Calculations on beta-Si2U (space group P6/mmm) with DFT-r2SCAN yield a net moment of 0.00 μB/formula unit.

Calculations on MgCoGa intermetallic (space group Pmmm) with DFT-r2SCAN yield a total magnetic moment of 0.00 μB per formula unit.

With r2SCAN+rVV10, we obtain for sodium tin selenide (Na2Sn2Se3) (space group P21/c) a total magnetic moment per formula unit of 0.00 μB.

Calculations on calcium lanthanum nitride (CaLa4N4) (space group I4/m) with DFT-r2SCAN (remark: the magnetic order is undecided) yield a total magnetic moment of 1.01 μB per formula unit.

With HSEsol, we obtain for calcium titanium oxide (Ca2Ti3O8) (space group C2/m) a net magnetic moment of 0.00 μB per formula unit.

With DFT-PBE, we obtain for iron sulfide (Fe3S4) (space group Fd-3m) a magnetic moment of 2.0 μB per formula unit.

With DFT-r2SCAN, we obtain for CeAg2O3 (space group C2/m) a total spin moment of 0.00 μB per formula unit.

With r2SCANh, we obtain for Ag8Al8Cd15S32Sr (space group I-4) a total magnetic moment of 0.00 μB per formula unit.